Calculated properties

Compound, Case, Functional, Remark, Binding energy (positive if they attract) (Ag_Cd(0) + As_Te(+1) + h⁺ → Ag_Cd–As_Te(+2)) [eV]
zinc-blende CdTe, silver-arsenic pair (Ag_Cd–As_Te), HSE06, the host may rearrange around As_Te(+1), 0.89